Computed values

Q: What does RPBE give for the NiZn2 (001) surface (Cmm2) (remark: on the Ni side of (001), C next to Ni, O to Ni and Zn)?
A: The DFT-RPBE CO2 dissociation barrier starting from the gas-phase molecule is 0.90 eV and the CO2 dissociation TS energy (RPBE) is 0.90 eV.